FeTi3Sn2(PO4)6 (P1) was studied in r2SCAN+U, where its compression modulus equals 50 GPa.
ordered Mg0.25Zn0.75Ni (P4/mmm) was studied in DFT (r2SCAN), where its compression modulus equals 147 GPa.
Within r2SCAN+rVV10, alpha-NbO2 is found to have a compression modulus of 243 GPa. Measurements on it find a bulk modulus of 234.55 GPa (tetragonal, 298 K, isothermal, Hill average from single-crystal constants, ultrasonic pulse).
Within DFT (r2SCAN), Fr2PtH4 (I4/mmm) is found to have a compression modulus of 13 GPa.
Within DFT (r2SCAN), sapphire (Al2O3) is found to have a compression modulus of 256 GPa. Measurements on it find a bulk modulus of 250 GPa (ceramic, hot-pressed, density 3.92 g/cm3, ultrasonic velocity).
Within r2SCAN+rVV10, Ag2CrTe4 (Imma) is found to have a compression modulus of 56 GPa.
La2O2(O2) (C2/m) was studied in DFT (r2SCAN), where its compression modulus equals 128 GPa.
Within DFT (r2SCAN), BaCa2LaIr (P4/mmm) is found to have a compression modulus of 34 GPa.